First-principles data

| Crystal | Space group | Theory | Quantum efficiency at 850 nm [%] |
|---|---|---|---|
| Cd2ZnS3 | No. 44 | a photodiode's simulation (drift-diffusion, with HSE06's gap and carriers and r²SCAN+rVV10's spectrum) | 0.00 |